DFT results

We ran rSCAN on cubic RhCo3 (Pm-3m, no. 221) and found that its total magnetic moment is 6.83 μB/formula unit. When trigonal CsGa27Ge25Te26 (P3, no. 143) is calculated with r²SCAN+rVV10, the total magnetic moment is 0.00 μB/formula unit.